Calculated properties

orthorhombic ordered Ge2.5Si1.5C(100) surface (Imm2) (5.4 Å slab) was studied in DFT (PBEsol) (remark: doubtful: the cells may differ in a second way, such as a distortion that only some of them made, so their differences needn't come from the stated change), where its work function equals 4.7 eV. rhombohedral intermetallic CaY2Al9 (R-3m) was studied in DFT (r2SCAN), where its elastic constant (C11) equals 138 GPa, its elastic constant (C12) equals 40.8 GPa, its elastic constant (C13) equals 45.5 GPa, its elastic constant (C33) equals 152 GPa, its elastic constant (C44) equals 25.2 GPa and its elastic constant (C14) equals -11.5 GPa. Within DFT (r2SCAN), tetragonal intermetallic Sc2TaIr9 (P4/mmm) is found to have a permittivity at 633 nm (ε1) of 1.2 and a permittivity at 633 nm (ε2) of 25. rhombohedral tellurium (R-3) was studied in DFT (PBEsol) (remark: doubtful: it relaxed to a cell whose proportions differ from the given one's by over 8%), where its lowest optical phonon at the zone centre (negative if imaginary) equals 67.03 cm⁻¹. Within DFT (r2SCAN), trigonal TaSiC2 (P3m1) (+1.6% isotropic strain within the (0001) plane) is found to have a density of states within about 0.4 eV of the Fermi level of 0.292 states/eV per atom, an energy relative to the unstrained cell of 8.106 meV/atom and a mean in-plane stress, positive in tension of 6.465 GPa. orthorhombic RbPSe6 (Pca21) was studied in r2SCAN+rVV10, where its field gradient Vzz (Rb) equals -2.83 ×10²¹ V/m², its field gradient's asymmetry (Rb) equals 0.68, its quadrupole coupling size (Rb) equals 9.13 MHz, its highest NQR line (Rb) equals 4.90 MHz, its field gradient Vzz (P) equals -3.12 ×10²¹ V/m² and its field gradient's asymmetry (P) equals 0.95. A neutral vacancy on the B sublattice (V(B)) (3-fold site) in orthorhombic TiCo2B4 (titanium cobalt boride) (Immm) (35-atom simulation cell) was studied in hybrid DFT (HSE06), where its density of states within about 0.4 eV of the Fermi level equals 0.279 states/eV per atom. Within PET-MAD-S 1.6 (machine-learned potential), tetragonal Ra2SrHf2O7 (radium strontium hafnium oxide) (I4/mmm) (using the Ba2SrHf2O7 cell parameters) is found to have a lowest optical phonon at the zone centre (negative if imaginary) of 47.01 cm⁻¹. Within r2SCAN+rVV10 and r2SCAN, tetragonal silver mercury iodide (remark: signs depend on the cell's orientation) is found to have a piezoelectric strain coefficient (d14) of 44.4 pC/N, a piezoelectric strain coefficient (d15) of 5.8 pC/N, a piezoelectric strain coefficient (d31) of 0.4 pC/N and a piezoelectric strain coefficient (d36) of 34.3 pC/N. Within r2SCAN with spin–orbit coupling, holes in tetragonal Ca3ZnON2 (P4/mmm) (remark: The undoped crystal's own electrons and holes change the coefficient by 10 μV/K or more up to 10¹⁹ per cm³ at 900 K, and the second set's often at heavier doping and lower temperature too. Those values hang on the gap, and on giving electrons and holes the same relaxation time. r2SCAN usually makes a gap too narrow. HSE06 gives these bands a gap of 1.47 eV) is found to have a highest power factor over relaxation time (300 K) of 10 ×10¹⁰ W/(m K² s), a highest power factor over relaxation time (600 K) of 23 ×10¹⁰ W/(m K² s) and a highest power factor over relaxation time (900 K) of 34 ×10¹⁰ W/(m K² s). Within DFT (PBEsol), tetragonal MgYNO (P4/mmm) (remark: doubtful) is found to have a hole mass (harmonic mean over directions) of 0.305 m_e. cubic Ca6In2ON (Fm-3m) was studied in DFT (r2SCAN), where its states at the Fermi level per eV per atom of its element (Ca 3d) equals 0.44, its states at the Fermi level per eV per atom of its element (In 5s) equals 0.017, its states at the Fermi level per eV per atom of its element (In 5p) equals 1.52, its states at the Fermi level per eV per atom of its element (O 2p) equals 0.032 and its states at the Fermi level per eV per atom of its element (N 2p) equals 0.083. Sr4CdHgP2As2 (Pm) was studied in hybrid DFT (HSE06), where its theoretical band gap equals 0.7 eV. monoclinic sodium zinc orthosilicate (Pc) (temp. 600 K) was studied in DFT (r2SCAN), where its cubic forces at classical thermal displacements percent of harmonic equals 24, its four phonon percent of heat carrying phonons scattering equals 19 and its tunnelling percent of conductivity equals 22. Within DFT (r2SCAN), LaPdAlN (P4/nmm) is found to have a permittivity at 633 nm (ε1) of 0.42 and a permittivity at 633 nm (ε2) of 5.9. Within DFT (r2SCAN), hexagonal intermetallic Hf3Cu4Sn2 (P-62m) (remark: metallic, and in good metals electrons carry most of the heat) is found to have a bulk over shear modulus of 2.07, a longitudinal sound speed of 4.47 km/s, a transverse sound speed of 2.42 km/s, a mean sound speed of 2.70 km/s, a Debye temperature of 312 K and a minimum lattice thermal conductivity of 0.78 W/(m K). Within DFT (r2SCAN), monoclinic Pb2CdRuO6 (lead cadmium ruthenium oxide) (P21/c) is found to have a magnetisation of 0.17 T and a spin polarisation at Fermi level of 100 %. tetragonal intermetallic LaAu4Zn2 (I4/mmm) was studied in DFT (r2SCAN), where its shear modulus equals 26.3 GPa, its Young's modulus equals 73.3 GPa, its Poisson ratio equals 0.39, its density equals 13.2 g/cm³, its hydrostatic bulk modulus equals 112 GPa and its universal anisotropy index equals 0.99. Within DFT (r2SCAN), hexagonal ordered Hf0.75Zr0.25N (P63/mmc) is found to have a states at Fermi level with spin-orbit coupling of 0.20 per eV per atom and a cohesive energy with spin-orbit coupling of 7.26 eV/atom. ZnSiSb2 (I-42d) was studied in HSE06 with spin–orbit coupling, where its undoped Seebeck coefficient with scattering by density of states (600 K) equals 577 μV/K and its undoped Seebeck coefficient with scattering by density of states (900 K) equals 388 μV/K. triclinic Gd4Hf3O12 (gadolinium hafnium oxide) (P-1) (temp. 300 K) was studied in DFT (r2SCAN), where its lattice thermal conductivity (a) equals 6.9 W/(m K), its lattice thermal conductivity (b) equals 7.5 W/(m K) and its lattice thermal conductivity (c) equals 5.7 W/(m K). tetragonal La3Ta2N5S2 (I4/mmm) was studied in r2SCAN shifted to the HSE06 gap, where its theoretical onset above band gap equals 0.16 eV, its onset of direct absorption at 10 per μm equals 2.17 eV, its direct absorption at 589 nm equals 9.5 per μm and its efficiency of an ideal solar cell 0.5 μm thick by direct absorption equals 26.8 %. Within PET-OMAD-S (machine-learned potential), tetragonal BeCd2S3 (beryllium cadmium sulfide) (I-4m2) is found to have a shear modulus (Hill average) of 24.82 GPa, a Young's modulus (Hill average) of 66.54 GPa, an elastic constant C11 of 104.7 GPa, an elastic constant C12 of 36.90 GPa, an elastic constant C13 of 60.36 GPa and an elastic constant C33 of 105.5 GPa. Within DFT (r2SCAN), Ti2FeP (P21/m) is found to have a net magnetic moment of 0.0 μB/atom. rhombohedral GaAl(BO3)2(10-11) surface (R-3) (top layer half a plane of Ga, then O) was studied in DFT (r2SCAN), where its outer atoms move out from slab middle (Ga) equals 0.00 Å. Within DFT (r2SCAN), orthorhombic intermetallic SrPt2Al (Pnma) is found to have a unscreened plasma energy of free electrons of 3.46 eV, a least unscreened plasma energy over polarisations of 2.95 eV, a lowest plasmon of 11.31 eV, a plasmonic quality −ε1/ε2 at 633 nm of 0.09, a sunlight absorbed by an opaque piece of 42 % and a daylight through a 10 nm film of 24 %. Within r2SCAN+U, monoclinic CaLaCoNbO6 (Pc) (temp. 600 K) is found to have a lattice thermal conductivity (a) of 1.9 W/(m K), a lattice thermal conductivity (b) of 1.7 W/(m K) and a lattice thermal conductivity (c) of 1.9 W/(m K). Within DFT (r2SCAN), orthorhombic Gd2NpN4 (gadolinium neptunium nitride) (Pbam) is found to have a mean electron effective mass of 1.30 m_e. triclinic C10H13NO4 (P-1) was studied in r2SCAN with spin–orbit coupling, where its valence spin splitting equals 0.00 meV, its valence spin splitting coefficient α equals 0.00 eV Å, its conduction spin splitting equals 0.00 meV and its conduction spin splitting coefficient α equals 0.00 eV Å. CaLa4Se5 (I4/m) was studied in r2SCAN+rVV10, where its interband ε2 (3 eV) equals 1.3 and its interband ε2 (5 eV) equals 7.6. MnPS4 (C2/m) was studied in r2SCAN+rVV10, where its mean phonon frequency equals 270 cm-1, its Debye temperature of the mean phonon frequency equals 518 K, its widest phonon gap equals 0 cm-1, its zero point energy equals 50.2 meV/atom and its isochoric specific heat at 298 K equals 0.602 J/(g K). Within r2SCAN+rVV10 with HSE06 band edges, Ge-site Sb (Sb(Ge)) in monoclinic Rb2GeS3 (C2/m) is found to have an emission width at 300 K (electron capture at charge +1) of 0.55 eV.